Simulation summary

With r2SCAN + SOC, we obtain for CuCr4TiSe8 in F-43m a Cu orbital moment for magnetization along the a axis of 0.008 μ_B, a Cr orbital moment for magnetization along the a axis of -0.005 μ_B and a Ti orbital moment for magnetization along the a axis of -0.025 μ_B.
Calculations on SrCaMg4Zn2Sn2 in Amm2 with GGA-PBEsol yield a wavenumber of the lowest-lying optical phonon at the Brillouin zone centre (negative if imaginary) of 67.12 cm-1.
With r²SCAN, we obtain for SrYPd2In4 in Amm2 a spectral reflectance R(λ) at 450 nm of 53 %, a spectral reflectance R(λ) at 550 nm of 53 %, a spectral reflectance R(λ) at 633 nm of 54 % and a spectral reflectance R(λ) at 650 nm of 54 %.
Calculations on Li_As (8-fold site) in NbAs2 in C2/m (1 in 24) with r²SCAN yield a ΔE_sub of 2.20 eV.
With r2SCAN shifted to the HSE06 gap, we obtain for RbBi(SeO4)2 in P-3 a threshold energy for direct absorption of 1 per micrometer of 4.92 eV, a theoretical energy difference ΔE (absorption onset minus band gap) of 0.09 eV, a threshold energy for direct absorption of 10 per micrometer of 5.20 eV, a direct-transition absorption coefficient α(589 nm) of 0.00 per μm and an ideal solar cell efficiency for a 0.5 μm thick absorber with direct absorption only of 0.0 %.
Calculations on Mn2Ni4PtPd in Pmmm (+1.5% biaxial strain in the (001) plane) with HISS yield a theoretical bandgap energy of 0.00 eV.
With r2SCAN+rVV10, we obtain for Bi2MnSe4 in C2/m a net magnetic moment μ of 0.00 μ_B/atom.
Calculations on SrCu2S2 in Pnma (at 300 K) with r²SCAN yield a 50% thermal conductivity accumulation frequency at 100 nm grain size of 46 cm-1 and a 90% thermal conductivity accumulation frequency at 100 nm grain size of 131 cm-1.